Simulation summary

When CsKO (#216) is calculated with DFT (r2SCAN), the cell volume (12 atoms) is 313.8 Å³. We ran optB88-vdW on Ti6N (#162) and found that its cell volume is 107.0 Å³, its number of formula units Z is 1 and its volume per atom is 15.28 Å³. When La2Au6Si (P-3m1) is calculated with PET-MAD-S 1.6 (machine-learned potential), the cell volume (9 atoms) is 190.0 Å³. When Ca2Fe(PO4)2·2H2O (P-1) is calculated with r2SCAN+U, the cell volume is 189.4 Å³ and the number of formula units Z is 1. We ran DFT-LDA on Sc2NF2Br (#187) and found that its cell volume (12 atoms) is 166.7 Å³ and its volume per atom is 13.89 Å³. When Zr3Pd2Pt2As4 (Fmm2) is calculated with DFT (PBEsol), the cell volume is 886.0 Å³, the number of formula units Z is 4 and the volume per atom is 20.14 Å³. We ran r2SCAN+rVV10 on NaCrGeSe3 (#11) and found that its cell volume is 271.6 Å³ and its number of atoms in the cell is 12. When Re2C (#194) is calculated with DFT (r2SCAN), the cell volume is 69.06 Å³, the number of formula units Z is 2 and the volume per atom is 11.51 Å³. We ran DFT (r2SCAN) on Cs4Mg2SnSi (#38) and found that its cell volume is 724.5 Å³ and its number of atoms in the cell is 16. We ran SCAN+rVV10 on BaPt4Cd (F-43m) and found that its cell volume (Z = 4) is 452.1 Å³. When Mn2Al3Si3O11(OH)3 (#11) is calculated with revPBE, the cell volume is 481.0 Å³ and the number of atoms in the cell is 50. When AgBiSb2Te4 (#47) is calculated with DFT (r2SCAN), the cell volume is 243.7 Å³ and the number of formula units Z is 1. We ran PET-OMat-S (machine-learned potential) on yttrium diselenide (YSe2) (#129) and found that its cell volume (6 atoms) is 138.2 Å³ and its volume per atom is 23.03 Å³. When HP3-silicon(IV) sulfide is calculated with DFT (r2SCAN), the cell volume (Z = 4) is 268.3 Å³. When W3Ru (#71) is calculated with SevenNet-l3i5 (machine-learned potential), the cell volume (Z = 2) is 126.4 Å³ and the volume per atom is 15.80 Å³. When BaCoO2 (#129) is calculated with PET-OMat-S (machine-learned potential) (remark: not the ground state), the cell volume is 124.9 Å³ and the number of atoms in the cell is 8. We ran DFT (r2SCAN) on low cristobalite (silicon(IV) oxide) and found that its cell volume is 172.5 Å³, its number of atoms in the cell is 12 and its volume per atom is 14.38 Å³. When Al2InGaO6 (#146) is calculated with SevenNet-0 (machine-learned potential), the cell volume (hexagonal axes, 30 atoms) is 299.3 Å³ and the volume per atom is 9.978 Å³. When Co4Ni4Pd (#139) is calculated with DFT (r2SCAN), the cell volume is 200.5 Å³ and the number of atoms in the cell is 18. When Ga4P3Sb (#38) is calculated with SevenNet-l3i5 (machine-learned potential), the cell volume is 364.2 Å³ and the number of atoms in the cell is 16. We ran vdW-DF-cx on Rb2InScS4 (P-3m1) and found that its cell volume (Z = 1) is 195.3 Å³ and its volume per atom is 24.41 Å³. When Hf3Mn2Ni (P4/mmm) is calculated with DFT (r2SCAN), the cell volume is 93.60 Å³ and the number of formula units Z is 1. When strontium gallium tantalate (Sr2GaTaO6) (#87) is calculated with DFT (r2SCAN), the cell volume (Z = 2) is 245.2 Å³. We ran EAM (force field) on copper (Cu) (#225) and found that its cell volume (4 atoms) is 47.24 Å³.